Simulation summary

We ran r²SCAN on orthorhombic LaAgGaAl2 (Imm2) and found that its imaginary part of the interband dielectric function at 3 eV is 16 and its imaginary part of the interband dielectric function at 5 eV is 7.7.

When FeRuPtAl (F-43m) is calculated with r²SCAN, the imaginary part of the interband dielectric function at 0.5 eV is 19, the imaginary part of the interband dielectric function at 0.75 eV is 15, the imaginary part of the interband dielectric function at 1 eV is 17, the imaginary part of the interband dielectric function at 1.25 eV is 18, the imaginary part of the interband dielectric function at 1.5 eV is 17 and the imaginary part of the interband dielectric function at 2 eV is 25.

When hexagonal Mg3NiAl3Si2 (P-62m) is calculated with r²SCAN, the imaginary part of the interband dielectric function at 0.5 eV is 17, the imaginary part of the interband dielectric function at 0.75 eV is 22, the imaginary part of the interband dielectric function at 1 eV is 10, the imaginary part of the interband dielectric function at 1.25 eV is 13, the imaginary part of the interband dielectric function at 1.5 eV is 35 and the imaginary part of the interband dielectric function at 2 eV is 37.

When La2Al3Ge (Pmm2) is calculated with r²SCAN, the imaginary part of the interband dielectric function at 3 eV is 15 and the imaginary part of the interband dielectric function at 5 eV is 8.8.

When tetragonal Zr2Si2TeS (P4mm) is calculated with r²SCAN, the imaginary part of the interband dielectric function at 3 eV is 12 and the imaginary part of the interband dielectric function at 5 eV is 13.

We ran r²SCAN on LaAcSn6 (P4/mmm) and found that its imaginary part of the interband dielectric function at 3 eV is 11 and its imaginary part of the interband dielectric function at 5 eV is 6.0.

We ran r²SCAN on BaNiRh2 (R-3m) and found that its imaginary part of the interband dielectric function at 0.5 eV is 57, its imaginary part of the interband dielectric function at 0.75 eV is 58, its imaginary part of the interband dielectric function at 1 eV is 47, its imaginary part of the interband dielectric function at 1.25 eV is 35, its imaginary part of the interband dielectric function at 1.5 eV is 25 and its imaginary part of the interband dielectric function at 2 eV is 13.

When rhombohedral Mg2Ir3Ga2 (R-3m) is calculated with r²SCAN, the imaginary part of the interband dielectric function at 3 eV is 7.2 and the imaginary part of the interband dielectric function at 5 eV is 7.3.

We ran r²SCAN on tetragonal Ba2Pd4PtSb3 (P-4m2) and found that its imaginary part of the interband dielectric function at 0.5 eV is 59, its imaginary part of the interband dielectric function at 0.75 eV is 27, its imaginary part of the interband dielectric function at 1 eV is 16, its imaginary part of the interband dielectric function at 1.25 eV is 16, its imaginary part of the interband dielectric function at 1.5 eV is 16 and its imaginary part of the interband dielectric function at 2 eV is 12.

When breithauptite (NiSb) (P6_3/mmc) is calculated with r²SCAN, the imaginary part of the interband dielectric function at 0.5 eV is 50, the imaginary part of the interband dielectric function at 0.75 eV is 30, the imaginary part of the interband dielectric function at 1 eV is 26, the imaginary part of the interband dielectric function at 1.25 eV is 25, the imaginary part of the interband dielectric function at 1.5 eV is 22 and the imaginary part of the interband dielectric function at 2 eV is 15.

We ran r²SCAN on MgTa3S6 (P6322) and found that its imaginary part of the interband dielectric function at 0.5 eV is 0.54, its imaginary part of the interband dielectric function at 0.75 eV is 0.05, its imaginary part of the interband dielectric function at 1 eV is 0.00, its imaginary part of the interband dielectric function at 1.25 eV is 0.00, its imaginary part of the interband dielectric function at 1.5 eV is 0.03 and its imaginary part of the interband dielectric function at 2 eV is 1.5.

When rhombohedral RhCu (R-3m) is calculated with r²SCAN, the imaginary part of the interband dielectric function at 3 eV is 12 and the imaginary part of the interband dielectric function at 5 eV is 5.0.

When tetragonal ZnInGa2 (P4/mmm) is calculated with r²SCAN, the imaginary part of the interband dielectric function at 3 eV is 4.5 and the imaginary part of the interband dielectric function at 5 eV is 0.99.

We ran r²SCAN on tetragonal BaNiS2 (P4/nmm) and found that its imaginary part of the interband dielectric function at 0.5 eV is 14, its imaginary part of the interband dielectric function at 0.75 eV is 4.2, its imaginary part of the interband dielectric function at 1 eV is 1.6, its imaginary part of the interband dielectric function at 1.25 eV is 7.9, its imaginary part of the interband dielectric function at 1.5 eV is 9.5 and its imaginary part of the interband dielectric function at 2 eV is 3.1.

When monoclinic Tb2Mo3Si4 (P2_1/c) is calculated with r²SCAN, the imaginary part of the interband dielectric function at 3 eV is 16 and the imaginary part of the interband dielectric function at 5 eV is 10.

We ran r²SCAN on monoclinic LaCuGe3 (P2/m) and found that its imaginary part of the interband dielectric function at 3 eV is 15 and its imaginary part of the interband dielectric function at 5 eV is 9.0.

When tetragonal Cu3Ag (P4/mmm) is calculated with r²SCAN, the imaginary part of the interband dielectric function at 3 eV is 5.9 and the imaginary part of the interband dielectric function at 5 eV is 5.6.

We ran r²SCAN on monoclinic EuGa (C2/m) and found that its imaginary part of the interband dielectric function at 3 eV is 9.7 and its imaginary part of the interband dielectric function at 5 eV is 7.2.

We ran r²SCAN on orthorhombic ScZn2 (Imma) and found that its imaginary part of the interband dielectric function at 0.5 eV is 62, its imaginary part of the interband dielectric function at 0.75 eV is 56, its imaginary part of the interband dielectric function at 1 eV is 34, its imaginary part of the interband dielectric function at 1.25 eV is 23, its imaginary part of the interband dielectric function at 1.5 eV is 17 and its imaginary part of the interband dielectric function at 2 eV is 11.

When La2Rh4Bi3 (Cmce) is calculated with r²SCAN, the imaginary part of the interband dielectric function at 0.5 eV is 52, the imaginary part of the interband dielectric function at 0.75 eV is 48, the imaginary part of the interband dielectric function at 1 eV is 34, the imaginary part of the interband dielectric function at 1.25 eV is 30, the imaginary part of the interband dielectric function at 1.5 eV is 24 and the imaginary part of the interband dielectric function at 2 eV is 18.

When hexagonal Zr3Rh2Ga4 (P-6) is calculated with r²SCAN, the imaginary part of the interband dielectric function at 0.5 eV is 37, the imaginary part of the interband dielectric function at 0.75 eV is 36, the imaginary part of the interband dielectric function at 1 eV is 33, the imaginary part of the interband dielectric function at 1.25 eV is 36, the imaginary part of the interband dielectric function at 1.5 eV is 31 and the imaginary part of the interband dielectric function at 2 eV is 27.

We ran r²SCAN on tetragonal Sc3ZnAl2 (P4/mmm) and found that its imaginary part of the interband dielectric function at 0.5 eV is 18, its imaginary part of the interband dielectric function at 0.75 eV is 12, its imaginary part of the interband dielectric function at 1 eV is 17, its imaginary part of the interband dielectric function at 1.25 eV is 22, its imaginary part of the interband dielectric function at 1.5 eV is 34 and its imaginary part of the interband dielectric function at 2 eV is 27.

We ran r²SCAN on tetragonal EuRu2Si2 (I4/mmm) and found that its imaginary part of the interband dielectric function at 3 eV is 10 and its imaginary part of the interband dielectric function at 5 eV is 9.0.

When monoclinic Pd4AuS (C2/c) is calculated with r²SCAN, the imaginary part of the interband dielectric function at 0.5 eV is 59, the imaginary part of the interband dielectric function at 0.75 eV is 48, the imaginary part of the interband dielectric function at 1 eV is 34, the imaginary part of the interband dielectric function at 1.25 eV is 25, the imaginary part of the interband dielectric function at 1.5 eV is 23 and the imaginary part of the interband dielectric function at 2 eV is 21.